With r2SCAN meta-GGA, we obtain for AlB2-type NbB2 [P6/mmm] a stiffness matrix element C11 of 611 GPa, a stiffness matrix element C12 of 118 GPa, a stiffness matrix element C13 of 197 GPa, a stiffness matrix element C33 of 438 GPa and a stiffness matrix element C44 of 224 GPa.
With r2SCAN meta-GGA, we obtain for Mg17Al11Ge [Cm] a stiffness matrix element C46 of 0.1 GPa.